Simulation summary

When AuMg₃₁C₄₈ (space group Cm) is calculated with r²SCAN, the volume of the conventional unit cell (160 atoms) is 1747 Å³.
When Co (space group Im-3m) is calculated with GGA-PBEsol, the volume of the conventional unit cell (2 atoms) is 21.07 Å³.
When beta-yttrium disilicate is calculated with GGA-PBEsol, the volume of the conventional unit cell is 284.9 Å³, the number of formula units Z is 2 and the volume per atom is 12.95 Å³.
We ran GFN1-xTB (tight binding) on Ti (space group Im-3m) and found that its volume of the conventional unit cell is 35.45 Å³ and its number of atoms in the cell is 2.
We ran N12 on Ni₂Rh₃CoAl₂ (space group Fmmm) and found that its volume of the conventional unit cell (Z = 4) is 392.1 Å³ and its volume per atom is 12.25 Å³.
When Sr3SnTe4 (space group Pm-3m) is calculated with r2SCAN+rVV10, the volume of the conventional unit cell is 286.8 Å³, the number of atoms in the cell is 8 and the volume per atom is 35.85 Å³.
We ran Stillinger-Weber (force field) on Cd2STe (space group R3m) and found that its volume of the conventional unit cell (hexagonal axes, 12 atoms) is 349.6 Å³ and its volume per atom is 29.13 Å³.
We ran PET-MAD-S 1.6 (machine-learned potential) on Ag₅Si (space group Amm2) and found that its volume of the conventional unit cell is 202.8 Å³ and its number of atoms in the cell is 12.
When Mo₃TiC₄ (space group R3m) is calculated with r²SCAN, the volume of the conventional unit cell (hexagonal axes) is 247.2 Å³ and the number of atoms in the cell is 24.
When GaIn₃NAs₃ (space group Cm) is calculated with r²SCAN, the volume of the conventional unit cell (Z = 2) is 374.6 Å³.
We ran r2SCAN+rVV10 on CuMo (space group R3̄m) and found that its volume of the conventional unit cell (hexagonal axes) is 82.33 Å³ and its number of formula units Z is 3.
When ordered In₀.₅Ga₁.₅O₃ (space group R3) is calculated with GGA-PBEsol, the volume of the conventional unit cell (hexagonal axes) is 312.0 Å³, the number of atoms in the cell is 30 and the volume per atom is 10.40 Å³.